Simulation summary

r2SCAN meta-GGA predicts that K2PbO3 (Cmc21) (remark: signs depend on the cell's orientation) has a Pockels coefficient r42 of 3.01 pm/V, a Pockels coefficient r23 of 2.27 pm/V, a Pockels coefficient r51 of -1.44 pm/V, a Pockels coefficient r13 of -0.66 pm/V and a Pockels coefficient r33 of 0.31 pm/V.
r2SCAN and r2SCAN+rVV10 gives W2MoSe6 (#156) (remark: signs depend on the cell's orientation) a Pockels coefficient r33 of -0.14 pm/V, a Pockels coefficient r51 of 0.03 pm/V, a Pockels coefficient r13 of 0.02 pm/V and a Pockels coefficient r22 of 0.01 pm/V.
r2SCAN meta-GGA predicts that GaAl2P3 (#9) (remark: signs depend on the cell's orientation) has a Pockels coefficient r33 of 1.21 pm/V, a Pockels coefficient r62 of 0.82 pm/V, a Pockels coefficient r21 of 0.82 pm/V, a Pockels coefficient r11 of -0.80 pm/V, a Pockels coefficient r42 of -0.58 pm/V and a Pockels coefficient r51 of -0.57 pm/V.
r2SCAN meta-GGA predicts that stillwellite-type LaSiBO5 (#144) (remark: signs depend on the cell's orientation) has a Pockels coefficient r33 of 0.61 pm/V, a Pockels coefficient r11 of -0.44 pm/V, a Pockels coefficient r22 of -0.37 pm/V, a Pockels coefficient r51 of -0.28 pm/V, a Pockels coefficient r13 of 0.11 pm/V and a Pockels coefficient r41 of -0.08 pm/V.
r2SCAN meta-GGA predicts that K2ZnP4O12 (#9) (remark: signs depend on the cell's orientation) has a Pockels coefficient r31 of -0.21 pm/V, a Pockels coefficient r62 of 0.17 pm/V, a Pockels coefficient r11 of 0.17 pm/V and a Pockels coefficient r23 of 0.15 pm/V.
r2SCAN meta-GGA gives TaO(PO4) (Cc) (remark: signs depend on the cell's orientation) a Pockels coefficient r33 of 74.8 pm/V, a Pockels coefficient r31 of 41.2 pm/V, a Pockels coefficient r53 of 34.8 pm/V, a Pockels coefficient r13 of 32.3 pm/V, a Pockels coefficient r51 of 20.6 pm/V and a Pockels coefficient r11 of 19.8 pm/V.
r2SCAN and r2SCAN+rVV10 gives SeO2 (Cc) (remark: signs depend on the cell's orientation) a Pockels coefficient r11 of -9.47 pm/V, a Pockels coefficient r51 of -6.91 pm/V, a Pockels coefficient r23 of 3.96 pm/V, a Pockels coefficient r33 of 2.56 pm/V, a Pockels coefficient r53 of -2.35 pm/V and a Pockels coefficient r62 of 2.18 pm/V.
r2SCAN and r2SCAN+rVV10 gives CdZnTeSe (#24) (remark: signs depend on the cell's orientation) a Pockels coefficient r63 of 3.64 pm/V, a Pockels coefficient r41 of 3.62 pm/V and a Pockels coefficient r52 of 3.60 pm/V.
r2SCAN meta-GGA predicts that Nb3O7F (#8) (remark: signs depend on the cell's orientation) has a Pockels coefficient r31 of -0.18 pm/V, a Pockels coefficient r53 of -0.16 pm/V, a Pockels coefficient r62 of -0.09 pm/V and a Pockels coefficient r21 of -0.01 pm/V.
r2SCAN and r2SCAN+rVV10 predicts that ZnIn2Se3S (#1) (remark: signs depend on the cell's orientation) has a Pockels coefficient r63 of -4.01 pm/V, a Pockels coefficient r52 of -3.49 pm/V, a Pockels coefficient r41 of -3.46 pm/V, a Pockels coefficient r53 of 0.50 pm/V, a Pockels coefficient r31 of 0.34 pm/V and a Pockels coefficient r13 of 0.27 pm/V.
r2SCAN and r2SCAN+rVV10 predicts that MgZnTeSe (#160) (remark: signs depend on the cell's orientation) has a Pockels coefficient r22 of -1.95 pm/V, a Pockels coefficient r33 of 1.88 pm/V, a Pockels coefficient r13 of -1.09 pm/V and a Pockels coefficient r51 of -0.82 pm/V.
r2SCAN meta-GGA gives InAsO3 (#160) (remark: signs depend on the cell's orientation) a Pockels coefficient r33 of -2.87 pm/V, a Pockels coefficient r22 of -1.21 pm/V, a Pockels coefficient r51 of 0.04 pm/V and a Pockels coefficient r13 of -0.02 pm/V.
r2SCAN and r2SCAN+rVV10 predicts that HfP2S6 (#146) (remark: signs depend on the cell's orientation) has a Pockels coefficient r22 of -2.88 pm/V, a Pockels coefficient r41 of 0.43 pm/V, a Pockels coefficient r33 of 0.21 pm/V, a Pockels coefficient r11 of -0.07 pm/V, a Pockels coefficient r51 of 0.07 pm/V and a Pockels coefficient r13 of 0.06 pm/V.
r2SCAN meta-GGA predicts that BaMgTe2O7 (#40) (remark: signs depend on the cell's orientation) has a Pockels coefficient r23 of 1.58 pm/V, a Pockels coefficient r13 of 1.55 pm/V, a Pockels coefficient r33 of 1.32 pm/V, a Pockels coefficient r51 of 0.94 pm/V and a Pockels coefficient r42 of 0.54 pm/V.
r2SCAN and r2SCAN+rVV10 predicts that BaSb (#187) (remark: signs depend on the cell's orientation) has a Pockels coefficient r22 of 1.03 pm/V.
r2SCAN and r2SCAN+rVV10 predicts that SnGe3S4 (#6) (remark: signs depend on the cell's orientation) has a Pockels coefficient r33 of 3.68 pm/V, a Pockels coefficient r13 of 1.14 pm/V, a Pockels coefficient r11 of 1.07 pm/V, a Pockels coefficient r51 of 0.80 pm/V, a Pockels coefficient r62 of -0.70 pm/V and a Pockels coefficient r53 of 0.29 pm/V.
r2SCAN meta-GGA gives BiTa3(PO4)6 (#146) (remark: signs depend on the cell's orientation) a Pockels coefficient r33 of 0.79 pm/V, a Pockels coefficient r11 of 0.41 pm/V, a Pockels coefficient r13 of -0.37 pm/V, a Pockels coefficient r41 of 0.18 pm/V, a Pockels coefficient r51 of 0.12 pm/V and a Pockels coefficient r22 of -0.04 pm/V.
r2SCAN meta-GGA predicts that BaHfGe2O7 (#5) (remark: signs depend on the cell's orientation) has a Pockels coefficient r32 of -2.05 pm/V, a Pockels coefficient r43 of -2.01 pm/V, a Pockels coefficient r41 of 1.26 pm/V, a Pockels coefficient r12 of -0.84 pm/V, a Pockels coefficient r52 of 0.69 pm/V and a Pockels coefficient r61 of 0.43 pm/V.
r2SCAN meta-GGA gives Hf3SnO8 (#3) (remark: signs depend on the cell's orientation) a Pockels coefficient r22 of 1.49 pm/V, a Pockels coefficient r63 of -0.65 pm/V, a Pockels coefficient r43 of 0.44 pm/V, a Pockels coefficient r32 of 0.38 pm/V, a Pockels coefficient r12 of -0.34 pm/V and a Pockels coefficient r61 of 0.20 pm/V.
r2SCAN meta-GGA gives Sr2ZnGe2OS6 (P-421m) (remark: signs depend on the cell's orientation) a Pockels coefficient r63 of 0.47 pm/V and a Pockels coefficient r41 of 0.42 pm/V.